Calculated properties

Formula	Functional	Remark	Hole barrier [eV]
crystalline Nb3ScC4/a-HfO2 stack	r2SCAN with HSE06 band edges	a learned potential made the glass; doubtful	3.598